Calculated properties

Crystal, Symmetry, Case, Theory, Result
Ga2BN3, "Imm2, No. 44", -, r2SCAN meta-GGA, largest N–ligand distance in the first coordination shell 1.940 angstrom
SbNSe, "P21/c, No. 14", under biaxial strain of +2% in the (001) plane, rev-vdW-DF2, largest N–ligand distance in the first coordination shell 1.113 angstrom; out-of-plane strain ε⊥ for the (001) orientation -1.156 %